First-principles data

Task: estimate the OFR2 result for Co5Ir (space group P4/mmm) (remark: another spin order may be lower).
Answer: magnetic moment 8.19 μB per formula unit